First-principles data

When BaGa2O4 [Ama2] is calculated with r2SCAN+U, the net moment is 0.00 μB/atom. We ran r2SCAN+rVV10 on ZnHfN2 [P3m1] and found that its field gradient Vzz at Zn is -6.31 10²¹ V/m², its asymmetry η of the gradient at Zn is 0.00, its frequency of ⁶⁷Zn's highest NQR line is 5.59 MHz and its quadrupole coupling of ⁶⁷Zn is 18.62 MHz. When a sheet of BiSbSeTe2 [R3m] (2 layers) is calculated with PBE+D3(BJ), the cleavage energy is 0.45 J/m2. We ran GGA-PBE on AgMgVF6 [Imma, No. 74] and found that its energy of formation is -2.65 eV/atom. Measurements on CsF (Fm-3m) at ambient pressure find a density of 4.64 g/cm³ (single crystal). Measurements on CsF (rock-salt, Fm-3m) at ambient pressure find a = 6.01 Å (298 K). We ran r²SCAN on rock-salt CsF (external pressure of 6 GPa) and found that its lattice constant a is 5.715 Å, its density is 5.406 g/cm³, its mean distance to the nearest neighbour is 2.857 Å, its shortest distance from F to its first shell of neighbours is 2.857 Å, its longest distance from F to its first shell of neighbours is 2.857 Å and its change in volume is -14.21 %. We ran r²SCAN on breithauptite (NiSb) [P6_3/mmc, No. 194] (external pressure of 20 GPa) (remark: without LO-TO splitting) and found that its top optical phonon is 336 cm-1. When WNbSi4 [P4/mmm] is calculated with PET-OMAD-S (machine-learned potential) (remark: without LO-TO splitting), the top optical phonon is 396 cm-1. When TiW2Al [P4/mmm, No. 123] is calculated with GGA-PBEsol, the lattice constant a is 3.303 Å, the lattice constant c is 5.658 Å, the density is 11.91 g/cm³ and the mean distance to the nearest neighbour is 2.663 Å.